DFT results

BaAu₂SnSe₄ (C222₁, #20) by r2SCAN+rVV10 -> electrons per atom (filled shells, Sn 5p) 2.0, electrons per atom (filled shells, Se 4p) 4.7, band centre from the valence band top (filled shells, Se 4p) -2.97 eV
Au12In3Sn (Pmm2) by r2SCAN meta-GGA -> electrons per atom (filled shells, Sn 5s) 1.7, band centre from the Fermi level (filled shells, Sn 5s) -7.15 eV, electrons per atom (filled shells, Sn 5p) 2.8, band centre from the Fermi level (filled shells, Sn 5p) -4.17 eV
Pm₂(CN₂)S₂ (C2/m, #12) by r2SCAN meta-GGA -> electrons per atom (filled shells, Pm 5d) 1.6, band centre from the valence band top (filled shells, Pm 5d) -2.74 eV, electrons per atom (filled shells, C 2p) 1.9, band centre from the valence band top (filled shells, C 2p) -5.27 eV, electrons per atom (filled shells, N 2p) 3.9, band centre from the valence band top (filled shells, N 2p) -3.59 eV
La₆CuZn₅ (Immm, #71) by r2SCAN meta-GGA -> electrons per atom (filled shells, Zn 3d) 9.9, band centre from the Fermi level (filled shells, Zn 3d) -7.19 eV
CaNiGe3 (Cmmm) by r2SCAN meta-GGA -> electrons per atom (filled shells, Ni 3d) 8.9, band centre from the Fermi level (filled shells, Ni 3d) -2.28 eV, electrons per atom (filled shells, Ge 4s) 1.5, band centre from the Fermi level (filled shells, Ge 4s) -8.76 eV, electrons per atom (filled shells, Ge 4p) 3.0, band centre from the Fermi level (filled shells, Ge 4p) -3.28 eV
K₂AgYbCl₆ (R-3m, #166) by r2SCAN+rVV10 -> electrons per atom (filled shells, K 3p) 6.0, band centre from the valence band top (filled shells, K 3p) -13.01 eV, electrons per atom (filled shells, Ag 4d) 9.8, band centre from the valence band top (filled shells, Ag 4d) -1.94 eV, electrons per atom (filled shells, Yb 5d) 1.9, electrons per atom (filled shells, Yb 4f) 13.2
Ni₂Rh₂GeSi (P4mm, #99) by r2SCAN meta-GGA -> electrons per atom (filled shells, Ge 4p) 2.9, band centre from the Fermi level (filled shells, Ge 4p) -4.33 eV, electrons per atom (filled shells, Si 3p) 2.8, band centre from the Fermi level (filled shells, Si 3p) -4.49 eV
EuCoOS (P6₃mc, #186) by r2SCAN meta-GGA -> electrons per atom (filled shells, O 2p) 4.9, band centre from the Fermi level (filled shells, O 2p) -4.72 eV, electrons per atom (filled shells, S 3p) 4.8, band centre from the Fermi level (filled shells, S 3p) -4.53 eV
BiPtTe (P2₁3, #198) by r2SCAN+rVV10 -> electrons per atom (filled shells, Te 5s) 1.8, band centre from the Fermi level (filled shells, Te 5s) -12.13 eV, electrons per atom (filled shells, Te 5p) 4.2, band centre from the Fermi level (filled shells, Te 5p) -3.99 eV
CaReO4Cl·2H2O (Cmcm) by r2SCAN meta-GGA -> electrons per atom (filled shells, Re 5d) 3.8, band centre from the valence band top (filled shells, Re 5d) -4.77 eV, electrons per atom (filled shells, O 2p) 4.9, band centre from the valence band top (filled shells, O 2p) -2.95 eV, electrons per atom (filled shells, H 1s) 0.4, band centre from the valence band top (filled shells, H 1s) -6.43 eV
Y₂RhSnSi (C2/m, #12) by r2SCAN meta-GGA -> electrons per atom (filled shells, Y 4d) 2.1, band centre from the Fermi level (filled shells, Y 4d) -2.27 eV, electrons per atom (filled shells, Rh 4d) 8.4, band centre from the Fermi level (filled shells, Rh 4d) -2.89 eV, electrons per atom (filled shells, Sn 5s) 1.3, band centre from the Fermi level (filled shells, Sn 5s) -7.77 eV
Mg₃Au₃Ga₂ (C2/m, #12) by r2SCAN meta-GGA -> electrons per atom (filled shells, Au 5d) 9.8, band centre from the Fermi level (filled shells, Au 5d) -5.18 eV, electrons per atom (filled shells, Ga 4s) 1.4, band centre from the Fermi level (filled shells, Ga 4s) -6.03 eV, electrons per atom (filled shells, Ga 4p) 2.4, band centre from the Fermi level (filled shells, Ga 4p) -3.93 eV
Ir2AgSn4 (R-3m) by r2SCAN meta-GGA -> electrons per atom (filled shells, Sn 5p) 2.5, band centre from the Fermi level (filled shells, Sn 5p) -3.56 eV
TlSbP₂Se₆ (P2₁, #4) by r2SCAN+rVV10 -> electrons per atom (filled shells, Tl 6s) 1.9, band centre from the valence band top (filled shells, Tl 6s) -4.01 eV, electrons per atom (filled shells, Tl 6p) 1.0, electrons per atom (filled shells, Sb 5s) 1.9, band centre from the valence band top (filled shells, Sb 5s) -8.33 eV, electrons per atom (filled shells, Sb 5p) 2.4
Ba₂HfS₄ (Pnma, #62) by r2SCAN+rVV10 -> electrons per atom (filled shells, Ba 5p) 6.0, band centre from the valence band top (filled shells, Ba 5p) -12.10 eV, electrons per atom (filled shells, Hf 5d) 2.9, electrons per atom (filled shells, S 3p) 5.0, band centre from the valence band top (filled shells, S 3p) -1.52 eV
Nb2SnC (C2/m) by r2SCAN meta-GGA -> electrons per atom (filled shells, Nb 4d) 4.1, band centre from the Fermi level (filled shells, Nb 4d) -3.16 eV, electrons per atom (filled shells, Sn 5s) 1.4, band centre from the Fermi level (filled shells, Sn 5s) -7.75 eV, electrons per atom (filled shells, Sn 5p) 2.6, band centre from the Fermi level (filled shells, Sn 5p) -3.60 eV
Fe2Mo2O7(SeO3)2·H2O (C2/c) by r2SCAN+U -> electrons per atom (filled shells, Fe 3d) 5.6, band centre from the valence band top (filled shells, Fe 3d) -5.65 eV, electrons per atom (filled shells, Mo 4d) 3.3, band centre from the valence band top (filled shells, Mo 4d) -4.08 eV, electrons per atom (filled shells, H 1s) 0.3, band centre from the valence band top (filled shells, H 1s) -7.55 eV
HfPd₁₂Al₃ (P4/mmm, #123) by r2SCAN meta-GGA -> electrons per atom (filled shells, Hf 5d) 2.7, band centre from the Fermi level (filled shells, Hf 5d) -3.12 eV, electrons per atom (filled shells, Pd 4d) 9.3, band centre from the Fermi level (filled shells, Pd 4d) -2.88 eV, electrons per atom (filled shells, Al 3p) 1.9, band centre from the Fermi level (filled shells, Al 3p) -3.88 eV
Sc3Au2In3 (P-62m) by r2SCAN meta-GGA -> electrons per atom (filled shells, In 5p) 2.4, band centre from the Fermi level (filled shells, In 5p) -2.87 eV
Ba₃LaY₂Te₆ (C2/m, #12) by r2SCAN+rVV10 -> electrons per atom (filled shells, Te 5s) 1.7, band centre from the Fermi level (filled shells, Te 5s) -12.13 eV, electrons per atom (filled shells, Te 5p) 4.9, band centre from the Fermi level (filled shells, Te 5p) -3.85 eV
AgTaS₃ (Cmcm, #63) by r2SCAN meta-GGA -> electrons per atom (filled shells, Ag 4d) 9.8, band centre from the Fermi level (filled shells, Ag 4d) -3.86 eV, electrons per atom (filled shells, Ta 5d) 3.6, electrons per atom (filled shells, S 3p) 4.5, band centre from the Fermi level (filled shells, S 3p) -3.90 eV
Hf₂ZrCoCu₂Al₃ (Amm2, #38) by r2SCAN meta-GGA -> electrons per atom (filled shells, Cu 3d) 9.6, band centre from the Fermi level (filled shells, Cu 3d) -3.60 eV, electrons per atom (filled shells, Al 3p) 2.5, band centre from the Fermi level (filled shells, Al 3p) -2.99 eV
ZrNi2Ga4 (Pnma) by r2SCAN meta-GGA -> electrons per atom (filled shells, Zr 4d) 3.2, band centre from the Fermi level (filled shells, Zr 4d) -2.51 eV, electrons per atom (filled shells, Ni 3d) 8.9, band centre from the Fermi level (filled shells, Ni 3d) -2.22 eV, electrons per atom (filled shells, Ga 4s) 1.1, band centre from the Fermi level (filled shells, Ga 4s) -6.94 eV
C₁₇H₁₆F₂O₂ (P-1, #2) by r2SCAN+rVV10 -> electrons per atom (filled shells, F 2p) 5.3, band centre from the valence band top (filled shells, F 2p) -6.06 eV